With DFT (r2SCAN), we obtain for EuNi4B (P6/mmm) a crystal binding energy relative to isolated atoms of 4.79 eV/atom, a density of states at the Fermi level of 0.97 per eV per atom, a band-structure Sommerfeld coefficient γ_band of 13.74 mJ/(mol K²) and a mass density of 8.79 g/cm^3.
Calculations on hexagonal Cr4InGaC2 (P-6m2) with DFT (r2SCAN) yield a crystal binding energy relative to isolated atoms of 4.35 eV/atom, a density of states at the Fermi level of 0.43 per eV per atom, a band-structure Sommerfeld coefficient γ_band of 8.08 mJ/(mol K²) and a mass density of 6.82 g/cm^3.
With DFT (r2SCAN), we obtain for cubic MnIn12 (Im-3) a crystal binding energy relative to isolated atoms of 2.47 eV/atom, a density of states at the Fermi level of 0.39 per eV per atom, a band-structure Sommerfeld coefficient γ_band of 11.8 mJ/(mol K²) and a mass density of 7.36 g/cm^3.
Calculations on rhombohedral BaNiRh2 (R3m) with DFT (r2SCAN) yield a crystal binding energy relative to isolated atoms of 4.49 eV/atom, a density of states at the Fermi level of 0.93 per eV per atom, a band-structure Sommerfeld coefficient γ_band of 8.72 mJ/(mol K²) and a mass density of 7.49 g/cm^3.
Calculations on trigonal MgIn6Sn2 (P-3m1) with DFT (r2SCAN) yield a crystal binding energy relative to isolated atoms of 2.48 eV/atom, a density of states at the Fermi level of 0.33 per eV per atom, a band-structure Sommerfeld coefficient γ_band of 7.02 mJ/(mol K²), a mass density of 6.63 g/cm^3 and a spin-orbit-corrected formation energy per atom of 0.036 eV/atom.
With DFT (r2SCAN), we obtain for orthorhombic V6GaAl5 (Immm) a crystal binding energy relative to isolated atoms of 4.38 eV/atom, a density of states at the Fermi level of 0.36 per eV per atom, a band-structure Sommerfeld coefficient γ_band of 10.1 mJ/(mol K²) and a mass density of 4.88 g/cm^3.
Calculations on In3Ga (Pmmn) with DFT (r2SCAN) yield a crystal binding energy relative to isolated atoms of 2.47 eV/atom, a density of states at the Fermi level of 0.40 per eV per atom, a band-structure Sommerfeld coefficient γ_band of 3.80 mJ/(mol K²) and a mass density of 6.90 g/cm^3.
Calculations on orthorhombic Cr4Rh3Pt (Pmma) with DFT (r2SCAN) yield a crystal binding energy relative to isolated atoms of 4.70 eV/atom, a density of states at the Fermi level of 0.87 per eV per atom, a band-structure Sommerfeld coefficient γ_band of 16.40 mJ/(mol K²), a mass density of 10.71 g/cm^3 and a spin-orbit-corrected formation energy per atom of -0.208 eV/atom.